r²SCAN+U gives FeMoO3 (P63/mmc) a total magnetic moment per formula unit of 0.00 μB.
r2SCAN gives TiBeP2 (P3m1) a total magnetic moment per formula unit of 0.00 μB.
r2SCAN gives orthorhombic BaAcAgO₃ (#59) a total magnetic moment per formula unit of 0.00 μB.
revPBE gives In2MnSnTe4 (I-42m) a total magnetic moment per formula unit of 0.00 μB.
r2SCAN gives LaTiGe (P4/nmm) a total magnetic moment per formula unit of 0.00 μB.
PBE gives rhombohedral TiCrO₃ (#155) a total magnetic moment per formula unit of 2.00 μB.
r²SCAN+U+rVV10 predicts that orthorhombic YVO₃ (#62) has a total magnetic moment per formula unit of 2.0 μB.
LDA gives NiCu2Ag (P2/m) a total magnetic moment per formula unit of 0.00 μB.
revTPSS predicts that tetragonal PdNi₆Al (#123) has a total magnetic moment per formula unit of 2.48 μB.
r2SCAN predicts that CsNb30C15O6 (C2/m) (remark: the magnetic order is undecided) has a total magnetic moment per formula unit of 0.00 μB.
r²SCAN+U gives trigonal Ac₃Cu₂MnO₉ (#164) a total magnetic moment per formula unit of 0.00 μB.
r2SCAN predicts that tetragonal La₃CuON₂ (#123) has a total magnetic moment per formula unit of 0.00 μB.
HSE06 gives monoclinic Li₅BiS₄ (#10) a total magnetic moment per formula unit of 0.00 μB.
r²SCAN+rVV10 predicts that orthorhombic CsAuMnTe₂ (#67) (remark: not the ground state) has a total magnetic moment per formula unit of 5.0 μB.
rev-vdW-DF2 predicts that C15 HfMo₂ has a total magnetic moment per formula unit of 0.00 μB.
r²SCAN+rVV10 gives eta-AuSn4 (Ccce) a total magnetic moment per formula unit of 0.00 μB.
r2SCAN gives cubic Gd₃InN (#221) a total magnetic moment per formula unit of 21.92 μB.
r2SCAN predicts that V64MoSi31C32 (P-6m2) has a total magnetic moment per formula unit of 0.00 μB.
rSCAN gives Tl2MnF4 (I4/mmm) (remark: other calculations of this phase find no net moment) a total magnetic moment per formula unit of 5.00 μB.
HSE06 predicts that NiPd (R-3m) has a total magnetic moment per formula unit of 1.47 μB.
PBEsol gives orthorhombic Co₄V₂Si₃Ge (#38) (remark: doubtful) a total magnetic moment per formula unit of 0.08 μB.
r²SCAN+rVV10 gives Ru2Br5Cl13 (P1) (remark: the magnetic order is undecided) a total magnetic moment per formula unit of 4.0 μB.
r²SCAN+rVV10 gives scheelite-type SrMoO₄ (#88) a total magnetic moment per formula unit of 0.00 μB.
r2SCAN predicts that tetragonal MgNb (#129) has a total magnetic moment per formula unit of 0.00 μB.